DFT results

BaMg2AuSi (I4mm) was studied in r²SCAN, where its density of states at the Fermi level with spin-orbit coupling equals 0.39 per eV per atom.
Within r²SCAN, ScCu9Sn2 (R-3m) is found to have a density of states at the Fermi level with spin-orbit coupling of 0.49 per eV per atom.